Calculated properties

compound; space group; method; isochoric heat capacity (50 K) [J/(mol K)]; isochoric heat capacity (100 K) [J/(mol K)]; isochoric heat capacity (200 K) [J/(mol K)]; isochoric heat capacity (298 K) [J/(mol K)]; isochoric heat capacity (600 K) [J/(mol K)]; isochoric heat capacity (1000 K) [J/(mol K)]
LiSrBO3; P21/c; DFT-r2SCAN; 15.0; 43.8; 80.4; 101.4; 130.2; 141.6
Lu4 O12 Zr3; P-1; DFT-r2SCAN; 61; 156; 298; 370; 443; 462